Computed values

compound; space group; functional; colour CIELAB (L*); colour CIELAB (a*); colour CIELAB (b*); colour CIELAB (C*)
SmGa; Cmcm, No. 63; r²SCAN; 71; 1; 1; 2